* RbCdIrBr4Cl2 in C2, No. 5: LDA electron effective mass 2.02 m_e
* SiH3F in P21/c, No. 14, under +1.5% shear between [001] and [010]: rVV10 electron effective mass 0.80 m_e
* Lu2SiGeO7 in Cm, No. 8: TPSS electron effective mass 0.39 m_e
* CaVO2(PO4) in P21/c, No. 14: r²SCAN electron effective mass 19.00 m_e
* C10H13Br2N in Fdd2: r2SCAN+rVV10 electron effective mass 5.10 m_e
* magnesium cadmium zinc sulfide MgCdZn4S6 in P3m1, No. 156: GGA-PBEsol electron effective mass 0.18 m_e
* aluminum chromium chloride Al2CrCl8 in Pca21, No. 29: r2SCAN+U+rVV10 electron effective mass 30.00 m_e
* 2H-YCuO2 in P63/mmc, -1.2% biaxial strain in the (10-10) plane: r²SCAN electron effective mass 0.75 m_e
* strontium lanthanum gallium oxide Sr2LaGa11O20 in Cm, No. 8: r²SCAN electron effective mass 0.35 m_e
* LiSrSbS3 in P21/c, No. 14: r²SCAN electron effective mass 0.42 m_e
* CsGeTaS5 in P-1, No. 2, biaxial ε∥ = +1.2%, (001) plane: GGA-PBEsol (remark: doubtful) electron effective mass 0.52 m_e
* C15H17FN2O2 in P-1, No. 2: r2SCAN+rVV10 electron effective mass 4.30 m_e
* francium nickel fluoride Fr3Ni2F7 in I4/mmm, No. 139: r2SCAN+U electron effective mass 5.70 m_e
* RbLiUCl5 in C2/c: r2SCAN+U electron effective mass 8.60 m_e
* C2H4Se2 in Pna21, No. 33: rMS-RPBEl electron effective mass 2.35 m_e
* lithium lead plutonium bromide LiPbPuBr6 in P-31c, No. 163: r2SCAN+rVV10 electron effective mass 27.00 m_e
* sodium aluminum oxide Na14Al4O13 in P21/c, No. 14: r²SCAN electron effective mass 0.45 m_e
* AuSe2O5 in C2/c, No. 15: r2SCAN+rVV10 electron effective mass 3.00 m_e
* indium aluminum oxide InAlO3 in R3m, No. 160: r2SCAN+rVV10 electron effective mass 0.29 m_e
* rubidium vanadium oxide Rb3VO4 in P-43m, No. 215: mBEEF electron effective mass 0.89 m_e
* half-Heusler TiPdGe: GGA-PBEsol electron effective mass 1.12 m_e
* lithium osmium oxide Li5OsO6 in C2/m, No. 12: r²SCAN electron effective mass 3.50 m_e
* cesium rubidium technetium oxide CsRb2TcO4 in I-4, No. 82: r2SCAN+rVV10 (remark: doubtful: it relaxed to a cell whose proportions differ from the given one's by over 8%) electron effective mass 1.57 m_e
* C9H15ClN2O3 in P21: r2SCAN+rVV10 electron effective mass 3.70 m_e